r²SCAN predicts that YFe₂Al₂B (space group P4/mmm) has an average spin moment ms per Fe site including the moments it induces of 1.68 Bohr magnetons.
r²SCAN predicts that YMn4Al8 (space group I4/mmm) (remark: With all its spins parallel, the crystal lies 20 meV per spin above this order in r2SCAN, which is far less than in the model. So its spins don't follow the model, and none of these values can be relied on) has an average spin moment ms per Mn site including the moments it induces of 2.53 Bohr magnetons.
r²SCAN predicts that CaCoAgGe (space group P4/nmm) (remark: With all its spins parallel, the crystal lies 0.22 meV per spin above this order in r2SCAN, which is far less than in the model. So its spins don't follow the model, and none of these values can be relied on) has an average spin moment ms per Co site including the moments it induces of 0.23 Bohr magnetons.
r2SCAN+U gives RbK₂GdCr₂O₈ (space group C2) (remark: Some of its fitted couplings may be false, so none of these values can be relied on) an average spin moment ms per Gd site including the moments it induces of 7 Bohr magnetons and an average spin moment ms per Cr site including the moments it induces of 1 Bohr magnetons.
r2SCAN+U predicts that NiMnO₂F₂ (space group P2/c) has an average spin moment ms per Ni site including the moments it induces of 2 Bohr magnetons and an average spin moment ms per Mn site including the moments it induces of 3 Bohr magnetons.
r²SCAN gives Sr₂AlRuO₆ (space group R3̄m) an average spin moment ms per Ru site including the moments it induces of 2.78 Bohr magnetons.
r2SCAN+U predicts that natisite-type Li₂VSiO₅ has an average spin moment ms per V site including the moments it induces of 1 Bohr magnetons.
r2SCAN+U gives La₂AlCrO₆ (space group C2/m) an average spin moment ms per Cr site including the moments it induces of 3 Bohr magnetons.